Simulation summary

- ZrSiC2 (space group P6_3mc, no. 186): PBEsol electron effective mass 0.21 mₑ
- lithium thallium iodide Li3TlI4 (space group Cmmm, no. 65): r2SCAN+D3(BJ) electron effective mass 0.36 mₑ